First-principles data

Hf2ZrWN4 (Cmmm, orthorhombic) by r2SCAN meta-GGA -> unit cell volume (Z = 2) 180.5 Å³